* HfMo2 (Fd-3m): PBEsol volume of the unit cell 421.0 Å³, number of atoms in the cell 24
* ZnBeTe2 (P-4m2): HSE06 volume of the unit cell (Z = 1) 102.2 Å³
* AmCu$_{2}$Ba$_{2}$TlO$_{7}$ (No. 25): r²SCAN volume of the unit cell (13 atoms) 190.6 Å³
* LaRbO$_{2}$ (No. 166): r²SCAN volume of the unit cell (hexagonal axes) 237.2 Å³, number of formula units Z 3, volume per atom 19.77 Å³